DFT results

Task: estimate the r2SCAN+rVV10 result for SnIn2O2 [I4/mmm, #139].
Answer: cell volume 3179 Å³ and number of atoms in the cell 160

Task: estimate the GGA-PBEsol result for Hf3Co2Ge3 [Cmcm].
Answer: cell volume (32 atoms) 500.3 Å³

Q: What does PET-OMat-S (machine-learned potential) give for Ni3CdN [Pm-3m]?
A: The cell volume (Z = 1) is 57.14 Å³.

Q: What does HSE give for Ta5CoRu5Pt [Imm2]?
A: The cell volume (Z = 2) is 362.9 Å³.